First-principles data

- CdP2Si chalcopyrite: r2SCAN isotropic average of the electronic dielectric tensor 9.61